Computed values

| crystal | space group | functional | remark | enthalpy of mixing ΔH_mix from the Fm-3m end members CsF and CsH [meV/atom] |
|---|---|---|---|---|
| Cs4HF3 | Pm-3m, #221 | WC | doubtful: it includes the strain energy of another functional's geometry | 3.139 |